Calculated properties

At the r²SCAN+rVV10 level, KAgMnTe2 (P4/nmm) shows a magnetic moment of 0.00 μB per atom.
At the DFT-HSE06 level, Co6IrGe4 (P3m1) shows a magnetic moment of 0.85 μB per atom.